[r2SCAN+rVV10] HgCd2 [I4/mmm]: total magnetic moment per formula unit = 0.00 μB